Within HSE06, a missing Ti atom in In$_{2}$TiO$_{5}$ (indium titanate) [Pnma, no. 62] is found to have a transition level below conduction band (+4/+3) of 3.26 eV, a transition level above valence band (+1/-1) of 1.93 eV and a transition level below conduction band (+1/-1) of 1.76 eV.

Within HSE06, KSnBr2F [P21/m] is found to have a calculated least direct gap of 3.85 eV, a calculated band gap with spin-orbit coupling of 3.64 eV and a calculated least direct gap with spin-orbit coupling of 3.78 eV.

PdS$_{6}$I$_{2}$ [P$\bar{1}$, no. 2] was studied in r2SCAN+rVV10, where its calculated band gap equals 0.82 eV.

Within r2SCAN, Ir$_{3}$La [R$\bar{3}$m, no. 166] (remark: has imaginary modes; without LO-TO splitting) is found to have a top optical phonon of 221 cm⁻¹.

Zr (0001) on B-terminated ZrB$_{2}$ (0001) (aluminium diboride type) was studied in r2SCAN+rVV10, where its work of separation equals 8.29 J/m², its work of adhesion (at most twice the metal's surface energy) equals 3.90 J/m², its contact angle equals 0 degrees and its spacing equals 1.71 Å.

Within PET-OMat-S (machine-learned potential), Li$_{2}$Ag$_{3}$NaSb$_{2}$ [P3m1, no. 156] is found to have a volume of 21.5 Å³ per atom.

Within rev-vdW-DF2, Mg$_{2}$SCl$_{2}$ [R$\bar{3}$m, no. 166] is found to have a lowest optical phonon at the zone centre (negative if imaginary) of 98.17 cm⁻¹.

Within PBEsol, HfSi$_{2}$C$_{3}$ [P3m1, no. 156] is found to have a lowest optical phonon at the zone centre (negative if imaginary) of 77.08 cm⁻¹.

Within r2SCAN+rVV10, PaPdBa$_{2}$S$_{5}$ [Cmc2$_{1}$, no. 36] is found to have a mean Bader charge (Ba) of 1.47 e, a mean Bader charge (Pd) of 0.12 e, a mean Bader charge (Pa) of 2.27 e and a mean Bader charge (S) of -1.07 e.

Within r2SCAN, Pb$_{3}$CdCa$_{5}$ [P6$_{3}$/mcm, no. 193] is found to have a field gradient Vzz (Cd) of -2.19 ×10²¹ V/m², a field gradient's asymmetry (Cd) of 0.00, a field gradient Vzz (Pb) of -37.9 ×10²¹ V/m² and a field gradient's asymmetry (Pb) of 0.48.

Mn5Cr4O12 [P-1] was studied in r2SCAN+U, where its energy above hull equals 13 meV/atom and its density equals 4.90 g/cm³.

Within r2SCAN, Si on Ge's site next to interstitial F in diamond-cubic Ge [Fd-3m] is found to have a transition level above valence band (+1/-1) of -0.05 eV.

Within HSE06, BaCu$_{2}$As$_{2}$O$_{8}$ [P$\bar{1}$, no. 2] is found to have a calculated least direct gap of 4.08 eV.

CoFeAs [P$\bar{6}$2m, no. 189] was studied in r2SCAN, where its energy of formation equals -0.04 eV per atom.

Within HSE06 + SOC, n-type carriers in HfAg$_{2}$Ba$_{2}$Se$_{5}$ [C2/m, no. 12] is found to have a Seebeck coefficient at 300 K (doping 1e+18 per cm³) of -440 μV/K, a Seebeck coefficient at 300 K (doping 1e+19 per cm³) of -248 μV/K, a Seebeck coefficient at 300 K (doping 1e+20 per cm³) of -97 μV/K and a Seebeck coefficient at 300 K (doping 1e+21 per cm³) of -17 μV/K.

Within r2SCAN+rVV10, PdAlGe2Ir2Te3 [P21/c] is found to have a density of 9.52 g/cm³, an energy above competing phases of 60 meV/atom and a cohesive energy of 4.78 eV/atom.

Within r2SCAN, RbNa2AuO2 [Pnnm] (at 300 K) is found to have a lattice thermal conductivity within one 100 nm grain (a) of 1.5 W/(m K), a lattice thermal conductivity within one 100 nm grain (b) of 1.3 W/(m K) and a lattice thermal conductivity within one 100 nm grain (c) of 1.8 W/(m K).

Interstitial Cu in 3C-SiC [F-43m] was studied in r2SCAN with HSE06 band edges, where its transition level below conduction band (+1/0) equals 0.04 eV.

La2Pt4CuSn3 [P-4m2] was studied in r2SCAN, where its reflectance (450 nm) equals 43 %, its reflectance (550 nm) equals 51 %, its reflectance (633 nm) equals 48 % and its reflectance (650 nm) equals 48 %.

Lu$_{2}$Ba$_{2}$O$_{5}$ [P4/mmm, no. 123] (+3% biaxial strain in (001), no Poisson relaxation) was studied in PBEsol (remark: without LO-TO splitting), where its top optical phonon equals 713 cm⁻¹.

Within r2SCAN+U, CuBa$_{3}$Sb$_{2}$O$_{9}$ [Cc, no. 9] is found to have an energy above hull of 0.0 meV/atom, a density of 6.80 g/cm³ and a formation energy with spin-orbit coupling of -2.263 eV/atom.

Within r2SCAN+rVV10 with HSE06 band edges, Fm$\bar{3}$m BaTe (100) on a Fm$\bar{3}$m RbBr (100) substrate is found to have a valence offset (film less substrate) of 2.66 eV and a conduction offset (film less substrate) of -0.653 eV.

Within r2SCAN, NiCo$_{2}$MgC [P4/mmm, no. 123] is found to have a states at the Fermi level per eV per atom of its element (Co 3d) of 0.31, a states at the Fermi level per eV per atom of its element (Ni 3d) of 0.11 and a states at the Fermi level per eV per atom of its element (C 2p) of 0.028.

Within r2SCAN+rVV10, K2Pd2USe4 [C2/m] (at 300 K) is found to have a median free path (heat carriers) of 24 nm, a median speed (heat carriers) of 1.7 km/s and a median lifetime (heat carriers) of 13 ps.

Within r2SCAN, RuDySi [Pnma, no. 62] is found to have a plasma frequency of 2.89 eV, a rms Fermi velocity of 2.70 ×10⁵ m/s, a resistivity times mean free path of 17.7 ×10⁻¹⁶ Ω m², a lowest plasma frequency of 2.06 eV, a highest plasma frequency of 3.59 eV and a resistivity times mean free path along best axis of 12.7 ×10⁻¹⁶ Ω m².

Within r2SCAN with HSE06 band edges, a missing Y atom in fergusonite yttrium orthotantalate [C2/c, no. 15] is found to have a zero phonon line (electron capture at charge -2) of 4.33 eV, a relaxation energy (electron capture at charge -2) of 1.32 eV, a mean phonon energy (electron capture at charge -2) of 46 meV, a lower bound on the Huang Rhys factor (electron capture at charge -2) of 28.5, a classical barrier to nonradiative capture (electron capture at charge -2) of 1.72 eV and an emission peak if radiative (electron capture at charge -2) of 3.01 eV.

In experiments on La2O3 (P-3m1), the band gap is 5.4 eV. hexagonal lanthanum sesquioxide [P$\bar{3}$m1, no. 164] was studied in HSE06+D3, where its calculated band gap equals 5.29 eV.

anti-CdI2-type dititanium monoxide [P$\bar{3}$m1, no. 164] was studied in r2SCAN, where its quadrupole coupling size (O) equals 0.581 MHz and its highest NQR line (O) equals 0.174 MHz.

Within r2SCAN+rVV10, CoSCl [Pmmn] is found to have a field gradient Vzz (Co) of -2.97 ×10²¹ V/m², a field gradient's asymmetry (Co) of 0.58, a quadrupole coupling size (Co) of 30.2 MHz, a highest NQR line (Co) of 6.24 MHz, a field gradient Vzz (S) of -3.72 ×10²¹ V/m² and a field gradient's asymmetry (S) of 0.23.

Within r2SCAN+rVV10, PaY$_{2}$Li$_{2}$Se$_{6}$ [C2/m, no. 12] is found to have a net moment of 0.09 μB per atom.

Within r2SCAN+rVV10, a Fd$\bar{3}$m LiZn (100)/Pbca PdSe$_{2}$ (001) junction is found to have a shortest distance across of 2.38 Å and an interface dipole of -1.55 eV.

a Cmcm ZrSi$_{2}$ (010)/P2/c ScTaO$_{4}$ (110) junction was studied in r2SCAN+rVV10, where its shortest distance across equals 2.10 Å.